Calculated properties

With TPSS, we obtain for Zr3Bi (P6_3/mmc) a V/N of 23 Å³ per atom.